Calculated properties

Task: estimate the r²SCAN+rVV10 result for BaAuScTe3 in C2/m.
Answer: energy above hull 104 meV/atom, cohesive energy 4.19 eV/atom, density 6.85 g/cm³ and formation energy with spin-orbit coupling -1.220 eV/atom

Task: estimate the r²SCAN result for UMn2 in Fd-3m.
Answer: formation energy 0.0 eV/atom

Task: estimate the r²SCAN+rVV10 result for a SiO2(001) [P41212]/RuAl(110) junction (remark: this method missed its lab check).
Answer: static permittivity of the film along the normal 3.87

Q: What does r²SCAN+U give for Bi5V2O12 in C2 (remark: not an altermagnet)?
A: The spin polarisation of a current along its best direction is 0.00 %, the largest altermagnetic splitting is 0.00 eV and the mean altermagnetic splitting is 0.000 eV.

Task: estimate the r²SCAN result for HgPt3O6 in Cmmm.
Answer: bulk modulus 218 GPa

Q: What does r²SCAN give for Ti2V3B6 in Cmmm?
A: The reflectance (450 nm) is 48 %, the reflectance (550 nm) is 49 %, the reflectance (633 nm) is 51 % and the reflectance (650 nm) is 51 %.

Task: estimate the HSE06 + spin-orbit coupling result for holes in LaYO2Se in P21/m.
Answer: Seebeck coefficient at 600 K (doping 1e+18 per cm³) 627 μV/K, Seebeck coefficient at 600 K (doping 1e+19 per cm³) 429 μV/K, Seebeck coefficient at 600 K (doping 1e+20 per cm³) 237 μV/K and Seebeck coefficient at 600 K (doping 1e+21 per cm³) 78 μV/K

Q: What does r²SCAN give for calcium zirconium borate in R-3 (at 300 K)?
A: The cubic forces at classical thermal displacements percent of harmonic is 14, the four phonon percent of heat carrying phonons scattering is 5 and the tunnelling percent of conductivity is 4.

Task: estimate the r²SCAN result for K2LiAlP2 in Ibam.
Answer: nearest neighbours (Al–P) 2.42 Å, nearest neighbours (Li–P) 2.64 Å and nearest neighbours (K–P) 3.29 Å

Task: estimate the r²SCAN result for a WCoNi2(111) slab in I4/mmm.
Answer: surface energy 2.9 J/m2

Q: What does r²SCAN give for LaY5In3 in P63/mcm?
A: The magnetic moment is 0.3 μB/atom.

Task: estimate the r²SCAN result for Zr3Ni3PdAs4 in Pm.
Answer: elastic constant (C46) -0.1 GPa

Task: estimate the r²SCAN result for Ba5Ga3Al2Sn in P-6m2.
Answer: bulk modulus 30 GPa

Task: estimate the vdW-DF-cx result for Li2CdSnSe4 in I-42m (remark: without LO-TO splitting).
Answer: highest zone-center phonon 388 cm-1

Q: What does r²SCAN with HSE06 band edges give for the point defect Fe(i) in zincblende cadmium sulfide (remark: further charges may be stable)?
A: The zero phonon line (hole capture at charge +1) is 1.49 eV, the relaxation energy (hole capture at charge +1) is 0.87 eV, the mean phonon energy (hole capture at charge +1) is 19 meV, the lower bound on the Huang Rhys factor (hole capture at charge +1) is 45.5, the classical barrier to nonradiative capture (hole capture at charge +1) is 0.11 eV and the emission peak if radiative (hole capture at charge +1) is 0.61 eV.

Q: What does r²SCAN+U give for CsNpVI6 in P312?
A: The energy above hull is 39 meV/atom and the density is 4.31 g/cm³.